Computed values

At the DFT (r2SCAN) level, trigonal YAl5N6 in P-3m1 shows a unit cell volume (Z = 1) of 110.8 Å³ and a volume per atom of 9.234 Å³. At the PBE+D3(BJ) level, orthorhombic ordered In0.5Al0.5As in Pmn2_1 shows a unit cell volume (8 atoms) of 206.6 Å³ and a volume per atom of 25.82 Å³. According to DFT (r2SCAN), rhombohedral KScO2 in R-3m has a unit cell volume (hexagonal axes) of 163.8 Å³, a number of atoms in the cell of 12 and a volume per atom of 13.65 Å³. At the rVV10 level, MoPtS4 in P-6m2 shows a unit cell volume (6 atoms) of 116.0 Å³ and a volume per atom of 19.34 Å³. At the DFT (r2SCAN) level, monoclinic Ti10Hg7N6 in P2/m shows a unit cell volume (46 atoms) of 686.8 Å³ and a volume per atom of 14.93 Å³. According to DFT (r2SCAN), Sc5RhPt4 in P4/mmm has a unit cell volume (10 atoms) of 175.6 Å³ and a volume per atom of 17.56 Å³. At the DFT-PBE level, orthorhombic BiTaO4 shows a unit cell volume of 344.4 Å³, a number of formula units Z of 4 and a volume per atom of 14.35 Å³. At the PET-MAD-S 1.6+D3(BJ) (machine-learned potential) level, monoclinic Zn4S2SeTe in Pm shows a unit cell volume of 176.8 Å³, a number of formula units Z of 1 and a volume per atom of 22.10 Å³. At the PET-MAD-S 1.6 (machine-learned potential) level, tetragonal ZnCd2F2Br4 in I4/mmm shows a unit cell volume of 536.8 Å³, a number of atoms in the cell of 18 and a volume per atom of 29.82 Å³. According to DFT (LDA), orthorhombic ordered Ga0.5Al0.5P in Pmc2_1 has a unit cell volume (8 atoms) of 158.6 Å³. At the hybrid DFT (HSE06) level, monoclinic Mg3HgS2Cl4 in C2/m shows a unit cell volume of 523.0 Å³ and a number of formula units Z of 2. According to DFT-PBE, tetragonal Hf2Ta3C5 in I4/mmm has a unit cell volume (20 atoms) of 234.1 Å³. According to r2SCAN+rVV10, hexagonal Cu3GeTe2 in P6_3/mmc has a unit cell volume (Z = 2) of 237.4 Å³. At the DFT (r2SCAN) level, tetragonal Sr2MgPd3Sn4 in P-4m2 shows a unit cell volume of 240.3 Å³ and a number of formula units Z of 1. At the DFT-PBEsol level, monoclinic Ga4Al3InP8 in Pm shows a unit cell volume of 333.5 Å³ and a number of formula units Z of 1. According to DFT (r2SCAN), cubic AcTiO3 in Pm-3m has a unit cell volume (Z = 1) of 63.70 Å³.